Computed values

* Zn3O(SO4)2 in P21/m, O vacancy, site 2e at 0.98 0.25 0.51: r2SCAN with HSE06 band edges (remark: further charges may be stable) (0/+2) transition level above the valence band 1.80 eV, (0/+2) transition level below the conduction band 3.81 eV
* YPd2Al5 in Immm: r2SCAN Vzz at the Y nucleus 8.11 ×10²¹ V/m², electric field gradient asymmetry η at the yttrium nucleus 0.01, Vzz at the Pd nucleus 2.02 ×10²¹ V/m², electric field gradient asymmetry η at the palladium nucleus 0.97, absolute value of eQV_zz/h at the palladium nucleus 32.3 MHz, maximum palladium nuclear quadrupole resonance (NQR) frequency 8.59 MHz
* rutile tin dioxide, pair made of zinc on the tin site and gallium on the tin site: HSE06 (remark: the host may rearrange around Ga_Sn–Zn_Sn(-1)) Eb (> 0 is attractive) for Ga_Sn (q = -1) + Zn_Sn (q = 0) ⇌ (Ga_Sn-Zn_Sn) (q = -1) 0.81 eV
* Heusler Fe2SnTi, (1 1 1) face, top layer half a layer of Sn, then Fe: r2SCAN workfunction 4.47 eV
* Ag2SeSnTe2 in Cmc21, no. 36, negative charge carriers (e⁻): r2SCAN + spin-orbit coupling (remark: The undoped crystal's own electrons and holes change the coefficient by 10 μV/K or more up to 10¹⁸ per cm³ at 300 K, up to 10¹⁹ at 600 K and up to 10¹⁹ at 900 K, and the second set's often at heavier doping and lower temperature too. Those values hang on the gap, and on giving electrons and holes the same relaxation time. r2SCAN usually makes a gap too narrow. HSE06 gives these bands a gap of 0.37 eV) thermopower at 300 K for a doping level of 1e+18 cm⁻³ -145 μV/K, thermopower at 300 K for a doping level of 1e+19 cm⁻³ -60 μV/K, thermopower at 300 K for a doping level of 1e+20 cm⁻³ -65 μV/K
* AgS2Tl in P2/c, no. 13, (1 1 0) face: r2SCAN surface ionization potential 4.96 eV
* monoclinic hafnium oxide in P21/c, no. 14, pair made of tungsten on the hafnium site and calcium on the hafnium site: r2SCAN (remark: the host may rearrange around Ca_Hf–W_Hf(+3); the host may rearrange around Ca_Hf–W_Hf(+2)) (+2/+3) triple donor level above the valence band -0.30 eV
* ZnGeO3 (zinc metagermanate) in Amm2, no. 38: r2SCAN+D3(BJ)-ATM wavenumber of the lowest-lying optical phonon at the Brillouin zone centre (negative if imaginary) 35.73 cm^-1, average ε∞ 3.112, static refractive index n(0) averaged over directions 1.764
* KIrF6 (potassium hexafluoroiridate(V)) in R-3, no. 148: r2SCAN density 4.91 g cm⁻³, energy relative to competing phases -60 meV/atom, cohesive energy 3.80 eV/atom
* Ge3La8STe4 in R-3m, no. 166: r2SCAN+rVV10 S 3p orbital occupancy per atom 4.6, EF-referenced center of mass of the occupied S 3p partial DOS -4.32 eV
* GaMnPd2 in I4/mmm, no. 139: LDA, by the generalised Bloch theorem spin-spiral energy gain over the lowest collinear state from the generalized Bloch theorem 6.0 meV per magnetic atom, pitch length of the magnetic spiral calculated with the generalized Bloch theorem 28 Å
* KNH2SO3 (potassium sulfamate) in Pbcm, no. 57: r2SCAN calculated E_gap 6.01 eV